{"formula": "Pd5Ga3", "sg": "Cmmm", "xc": "r2SCAN", "interband imaginary permittivity ε″ at 0.5 eV": 37, "interband imaginary permittivity ε″ at 0.75 eV": 46, "interband imaginary permittivity ε″ at 1 eV": 36, "interband imaginary permittivity ε″ at 1.25 eV": 29, "interband imaginary permittivity ε″ at 1.5 eV": 28, "interband imaginary permittivity ε″ at 2 eV": 21}
{"formula": "magnesium boron nitride", "sg": "P6₃/mmc, hexagonal", "case": "-3% (0001) biaxial strain", "xc": "PET-OMat-S (machine-learned potential)", "energy relative to the unstrained structure [meV/atom]": 15.88, "average in-plane stress (tensile positive) [GPa]": -7.122}
{"formula": "Fe3CoPd2Ni6", "sg": "P4mm", "xc": "HSEsol", "theoretical band gap [eV]": 0.00}
{"formula": "Ge1 Li1 Mn1 Ni1", "sg": "F4̄3m, cubic", "xc": "r2SCAN", "net magnetization [μ_B/atom]": 1.00}
{"formula": "Ga1 La1 O6 Po1", "sg": "P3̄1c, trigonal", "xc": "r2SCAN", "O quadrupolar coupling constant C_Q (absolute value) [MHz]": 6.47, "maximum oxygen nuclear quadrupole resonance (NQR) frequency [MHz]": 1.82}
{"formula": "Ir1 Li1", "sg": "P6̄m2, hexagonal", "xc": "vdW-DF", "(ρλ)_c [10⁻¹⁶ Ω m²]": 514.1}
{"formula": "Al1 Mo2 W1", "sg": "P4₂/mmc, tetragonal", "case": "Ta_W, substituted fraction x = 1/8", "xc": "SevenNet-l3i5 (machine-learned potential)", "substitutional energy [eV]": -0.31}
{"formula": "Ba2 O6 U1 Zr1", "sg": "C2/m, monoclinic", "xc": "HSE06", "max abs(m) in U atomic spheres [Bohr magnetons]": 1.66}
{"formula": "B2 VRu", "sg": "Pm-3m", "xc": "LDA", "near-Fermi-level density of states (DOS, window half-width ≈ 0.2 eV) [states/eV per atom]": 1.554, "mean Fermi speed [10⁵ m/s]": 3.135}
{"formula": "GeH/HfSSe bilayer", "xc": "r2SCAN+rVV10 with HSE06 band edges", "remark": "unreliable, as it has next to no gap", "conduction band step from HfSSe to GeH [eV]": 1.63}
{"formula": "Cu2 Mn1 Pd1", "sg": "Pmmn, orthorhombic", "xc": "r2SCAN", "magnetization [T]": 0.97, "spin polarization at the Fermi level [%]": -25}
{"formula": "N-terminated diamond(111) covered by Pt", "xc": "r2SCAN with HSE06 band edges", "remark": "this method failed its lab check", "Schottky barrier to the conduction band [eV]": 2.03, "Schottky barrier to the valence band [eV]": 3.27}
{"formula": "Na2TlBiCl6", "sg": "R3", "xc": "r2SCAN+rVV10 shifted to the HSE06 gap", "long-wavelength index of refraction": 1.89, "clamped-ion dielectric permittivity ε(∞)": 3.58, "RI at 589 nm": 1.95, "long-wavelength birefringence": 0.013, "birefringence Δn at 589 nm": 0.014, "Abbe no.": 21}
{"formula": "Ba3 Ge1 O5 (100)", "sg": "P4/ncc, tetragonal", "case": "Ba termination above O", "xc": "r2SCAN", "directionally averaged tensile surface stress [N/m]": 0.1}
{"formula": "Ca2CoTe4O10Cl2", "sg": "P-1", "xc": "r2SCAN+U", "V/N [Å^3/atom]": 16.7}
{"formula": "kesterite Cu₂ZnGeTe₄", "case": "V_Te, at the defect's most favorable μ limit", "xc": "r2SCAN+rVV10 with HSE06 band edges", "remark": "further charges may be stable", "defect formation energy at the valence band maximum (q = 0) [eV]": 1.90}